First-principles data

- (110)-oriented LiY2Au6 surface (I4/mmm): r2SCAN E_surf 0.82 J/m²
- (11-20)-oriented CdMnTe2 surface (R3m): r²SCAN+rVV10 E_surf 0.44 J/m²
- (021)-oriented EuPdIn2 surface (Cmcm), terminated by Eu over In: r2SCAN E_surf 0.89 J/m²
- (10-10)-oriented MgLaCu2Ga2 surface (P-3m1), 11.0 Å film: r2SCAN E_surf 1.44 J/m²
- Mg9Nb7O24 (R3), (11-23) surface: r2SCAN E_surf 1.38 J/m²
- (20-1)-oriented LiBe5NOF12 surface (P1): r²SCAN+rVV10 (remark: may be polar) E_surf 0.51 J/m²
- (201)-oriented S surface (Pa-3): r²SCAN+D4 E_surf 0.15 J/m²
- LaInSb2 (Pnma), (011) surface: r2SCAN E_surf 0.63 J/m²
- (11-20)-oriented MoO2F2 surface (R3c): r2SCAN E_surf 0.19 J/m²
- (20-1)-oriented Dy2GeO5 surface (C2/c): r²SCAN+rVV10 E_surf 1.20 J/m²
- LaPd2Ge (Pnma), (100) surface: r2SCAN E_surf 1.14 J/m²
- (20-25)-oriented Ag4TaSb3O12 surface (R3m): r2SCAN (remark: may be polar) E_surf 1.20 J/m²
- MgS (P42/mnm), (001) surface, 10.2 Å film: PET-OMat-S (machine-learned potential) E_surf 0.60 J/m²
- SrPbTe2 (P-3m1), (0001) surface: r²SCAN+rVV10 E_surf 0.47 J/m²
- (10-11)-oriented BaScPd2Ga2 surface (P-3m1), terminated by half a layer of Sc over Pd: r2SCAN E_surf 1.02 J/m²
- (013)-oriented MgPd8Sb2 surface (Immm): r2SCAN E_surf 1.28 J/m²